First-principles data

## Cu2Au4AlSb (R-3m)
r2SCAN results
magnitude of e²qQ/h at the Al site: 1.00 MHz
maximum aluminum nuclear quadrupole resonance (NQR) frequency: 0.300 MHz
V_zz at the Sb nucleus: 18.3 ×10²¹ V/m²
EFG asymmetry parameter η at the Sb site: 0.00
magnitude of e²qQ/h at the Sb site: 240 MHz
maximum antimony nuclear quadrupole resonance (NQR) frequency: 71.9 MHz

## LiYbO2 (I41/amd)
r2SCAN results
magnitude of e²qQ/h at the O site: 1.30 MHz
maximum oxygen nuclear quadrupole resonance (NQR) frequency: 0.380 MHz